Within r2SCAN, Na3Eu(CO3)3 (Ama2, #40) is found to have a vibrational free energy (50 K) of 94 meV/atom, a vibrational free energy (100 K) of 92 meV/atom, a vibrational free energy (200 K) of 82 meV/atom, a vibrational free energy (298 K) of 64 meV/atom, a vibrational free energy (600 K) of -21 meV/atom and a vibrational free energy (1000 K) of -184 meV/atom. Within r²SCAN+rVV10, R-3 CaSnO3(01-12) on P63mc ZnO(10-10) is found to have a work of separation of 1.23 J/m², a shortest distance across of 1.98 Å and an interface dipole of -0.952 eV. Within BLYP, GeZr2O6 (Cm, #8) (remark: doubtful) is found to have a hole mass (harmonic mean over directions) of 2.686 m_e. Within GFN1-xTB (tight binding), PtWS4 (R-3m, #166) (remark: doubtful: it relaxed to a cell whose proportions differ from the given one's by over 8%) is found to have a computed band gap of 0.00 eV. Substitutional Te on the Sb site (Te_{Sb}) in orthorhombic diantimony trioxide (Pccn, #56) (under the most favorable growth conditions for the defect) was studied in r²SCAN with HSE06 band edges, where its formation energy with Fermi level in mid gap equals 0.87 eV. Within r²SCAN+U, MgTi2O4 (P1, #1) is found to have a nearest neighbours (Ti–O) of 1.84 Å and a nearest neighbours (Mg–O) of 1.96 Å. Holes in Ca2Bi2O5 (P21/c, #14) was studied in HSE06 + SOC, where its Seebeck coefficient at 600 K (doping 1e+18 per cm³) equals 648 μV/K, its Seebeck coefficient at 600 K (doping 1e+19 per cm³) equals 450 μV/K, its Seebeck coefficient at 600 K (doping 1e+20 per cm³) equals 258 μV/K and its Seebeck coefficient at 600 K (doping 1e+21 per cm³) equals 91 μV/K. BeGeP2(001) (I-42d, #122) was studied in r²SCAN+rVV10, where its surface energy equals 1.42 J/m2. Mg5PdGa4 (P4/mmm) was studied in r2SCAN, where its mean Bader basin volume (Mg) equals 6.3 Å³, its mean Bader basin volume (Pd) equals 28.2 Å³ and its mean Bader basin volume (Ga) equals 30.0 Å³. Within r²SCAN+rVV10, KMnPaSe4 (P21/m, #11) (remark: Some of its fitted couplings may be false, so none of these values can be relied on) is found to have a mean spins with what they induce (Mn) of 5 μB. tripotassium phosphide (P63/mmc, #194) was studied in r²SCAN+rVV10, where its mean Bader basin volume (K) equals 26.0 Å³ and its mean Bader basin volume (P) equals 59.1 Å³. Within r2SCAN, trinickel silicide (Pm-3m, #221) (evaluated at temperature T = 300 K) is found to have a cubic forces at classical thermal displacements percent of harmonic of 15, a four phonon percent of heat carrying phonons scattering of 6 and a tunnelling percent of conductivity of 3. Within HSE06 + SOC, Ag2HgSnTe2S2 (Fmm2, #42) is found to have a undoped carriers of each sign (300 K) of 1.3e+16 per cm³, a undoped carriers of each sign (600 K) of 8.6e+17 per cm³ and a undoped carriers of each sign (900 K) of 4.7e+18 per cm³. Cr3SeI6Br (P3m1, #156) was studied in r²SCAN+U+rVV10, where its effective density of valence states at 300 K equals 1.5e+20 per cm³, its distance to the next valence band of its spin equals 0.00 eV and its distance to the valence top of the other spin equals 0.09 eV. MAX-phase Ti2AlN(0001) on a CsCl-type TbZn(111) substrate was studied in r²SCAN+rVV10, where its work of separation equals 3.49 J/m², its shortest distance across equals 2.69 Å and its contact potential equals 1.08 eV. C11H11ClO3 (P21, #4) was studied in r²SCAN+rVV10, where its elastic constant (C11) equals 13.4 GPa, its elastic constant (C12) equals 8.0 GPa, its elastic constant (C13) equals 7.1 GPa, its elastic constant (C22) equals 15.9 GPa, its elastic constant (C23) equals 7.1 GPa and its elastic constant (C33) equals 28.6 GPa. U2RuGa8 (P4/mmm) was studied in r2SCAN, where its mean Bader basin volume (U) equals 21.0 Å³, its mean Bader basin volume (Ru) equals 19.4 Å³ and its mean Bader basin volume (Ga) equals 17.9 Å³. LiZrCoGe (F-43m, #216) was studied in r²SCAN shifted to the HSE06 gap, where its refractive index at long wavelengths equals 4.10, its electronic permittivity equals 16.8, its refractive index at 589 nm equals 5.15, its onset of direct absorption at 1 per μm equals 2.44 eV, its computed onset above band gap equals 0.72 eV and its onset of direct absorption at 10 per μm equals 2.50 eV. Within r2SCAN, amorphous Si32Zr68 (remark: a learned potential made the glass; this method failed its lab check) is found to have a total thermal conductivity (600 K) of 8.00 W/(m K). amorphous Hf0.52Si0.32Sr0.16O1.84 was studied in r²SCAN+rVV10 (remark: a learned potential made the glass; this method failed its lab check; its conductivities tend to be low), where its Allen-Feldman thermal conductivity at 300 K equals 0.575 W/(m K) and its thermal diffusivity at 300 K equals 0.270 mm²/s. monoclinic aluminum orthoniobate (C2/m, #12) was studied in r2SCAN, where its rms displacement at 298 K (Al, a) equals 0.062 Å, its rms displacement at 298 K (Al, b) equals 0.064 Å, its rms displacement at 298 K (Al, c) equals 0.059 Å, its rms displacement at 298 K (Nb, a) equals 0.055 Å, its rms displacement at 298 K (Nb, b) equals 0.052 Å and its rms displacement at 298 K (Nb, c) equals 0.053 Å. The Be–Be complex (Be_{Al}–Be_{Al}) in aluminium nitride was studied in r2SCAN, where its transition level above valence band (-1/-2) equals 1.37 eV. Sc2Pd9Sb (P4/mmm, #123) was studied in r2SCAN (remark: metallic, and in good metals electrons carry most of the heat), where its bulk over shear modulus equals 2.41, its longitudinal sound speed equals 4.97 km/s, its transverse sound speed equals 2.57 km/s, its mean sound speed equals 2.88 km/s, its Debye temperature equals 341 K and its minimum lattice thermal conductivity equals 0.89 W/(m K). Within r2SCAN, Pd3Ag2 (P4/mmm) (+2% biaxial strain in the (001) plane) (remark: doubtful) is found to have a density of states within about 0.2 eV of the Fermi level of 0.784 states/eV per atom and an energy relative to the unstrained cell of 4.119 meV/atom.